Computed values

When Gd2Co7-type La₂Co₇ is calculated with DFT-r2SCAN, the La 5d electron count per atom (filled states) is 2.6, the normalized first moment of the occupied La 5d projected density of states about EF is -2.66 eV, the La 4f electron count per atom (filled states) is 0.2, the normalized first moment of the occupied La 4f projected density of states about EF is -1.75 eV, the Co 3d electron count per atom (filled states) is 7.8 and the normalized first moment of the occupied Co 3d projected density of states about EF is -2.47 eV.

We ran DFT-r2SCAN on ZrRuIrGa in No. 216 (temp. 600 K) and found that its 50% thermal conductivity accumulation frequency is 82 cm-1 and its 90% thermal conductivity accumulation frequency is 168 cm-1.

We ran DFT-r2SCAN on NbRu2Ir in P4/mmm and found that its CIE L* is 82, its a* coordinate in CIELAB color space is 0.00, its yellowness (b*) is -6 and its CIELAB chroma is 6.

We ran DFT-r2SCAN on antiperovskite Nd₃InN in No. 221 and found that its stiffness matrix element C11 is 166 GPa, its stiffness matrix element C12 is 38.5 GPa and its stiffness matrix element C44 is 52.7 GPa.

When Sc₃ZnTl₂ in No. 123 is calculated with DFT-r2SCAN (remark: the magnetic order is undecided), the maximum atomic magnetic moment μ_max is 0.39 μB, the magnetization is 0.06 T, the magnitude of the spin polarisation P at the Fermi energy is 9 % and the min(E_non-FM) − EFM is 0.0 meV per magnetic atom.

We ran DFT-r2SCAN on LaMnAl₄ in No. 63 and found that its Vzz(La) is -6.39 ×10²¹ V/m², its ηQ(La) is 0.58, its absolute value of the nuclear quadrupole coupling constant of lanthanum is 31.8 MHz, its highest La NQR frequency is 6.58 MHz, its Vzz(Mn) is -3.10 ×10²¹ V/m² and its ηQ(Mn) is 0.03.

We ran r2SCAN+rVV10 on Ag₂MgP₂S₆ in No. 15 (temp. 300 K) and found that its cubic anharmonic force as a percentage of the harmonic force at classical thermal displacements is 18, its percentage contribution of four-phonon processes to the scattering of heat-carrying phonons is 28 and its percentage contribution of tunneling to thermal conductivity is 12.

We ran r2SCAN+rVV10 with HSE06 band edges on Zr_Y in SrY₂S₄ in No. 63 (remark: further charges may be stable) and found that its number of singly occupied orbitals in the +1 charge state is 0.00 and its number of singly occupied orbitals in the 0 charge state is 1.

When BaCa₂BiAs in No. 99 is calculated with r2SCAN + SOC, the Seebeck tensor component Saa at 900 K without doping is -534 uV/K and the intrinsic Scc(900 K) is -836 uV/K.

When S_As in Ca₃Ge₂As₄ in No. 14 (on the 4e position, fractional coordinates 0.0, 0.56, 0.75) is calculated with DFT-HSE06, the (+/-) level relative to the valence band maximum is 1.04 eV and the (+/-) level's depth below the conduction band minimum is 0.18 eV.

We ran r2SCAN + SOC on n-type carriers in ZnGaAlSe₄ in No. 82 and found that its max. power factor/τ (Seebeck magnitude ≥ 100 μV/K, T = 300 K) is 1.8 ×10¹⁰ W/(m K² s), its max. power factor/τ (Seebeck magnitude ≥ 100 μV/K, T = 600 K) is 11 ×10¹⁰ W/(m K² s) and its max. power factor/τ (Seebeck magnitude ≥ 100 μV/K, T = 900 K) is 28 ×10¹⁰ W/(m K² s).

When Ba₃Ti₂MnO₉ in No. 164 is calculated with DFT-HSE06, the magnetic moment per atom is 0.20 μB/atom.

When NaLiGa₂Si₄O₁₂ in No. 5 is calculated with DFT-HSE06, the lattice thermal conductivity (LTC) along the highest-LTC direction, HSE06-BTE, 300 K is 4.41 W/m-K.

When half-Heusler HfRhBi is calculated with r2SCAN + SOC (remark: The undoped crystal's own electrons and holes change the coefficient by 10 μV/K or more up to 10¹⁸ per cm³ at 600 K and up to 10¹⁹ at 900 K, and the second set's often at heavier doping and lower temperature too. Those values hang on the gap, and on giving electrons and holes the same relaxation time. HSE06 gives these bands a gap of 0.76 eV), the S (undoped, 300 K) is -421 uV/K, the S (undoped, 600 K) is -144 uV/K and the S (undoped, 900 K) is -62 uV/K.

We ran DFT-r2SCAN on Ta4VMo in P4/mmm and found that its average Bader charge of Ta is 0.08 e, its average Bader charge of V is 0.30 e and its average Bader charge of Mo is -0.61 e.

When Al_Co⁰ (site 3 of 3) in Co₆AlGe in No. 123 (32-atom supercell) is calculated with DFT-PBEsol, the average DOS within approximately ±0.4 eV of the Fermi level is 1.219 states/eV per atom, the spin polarisation near the Fermi level is -64.27 %, the cell spin magnetic moment is 28.95 μB and the maximum local spin moment is 1.587 μB.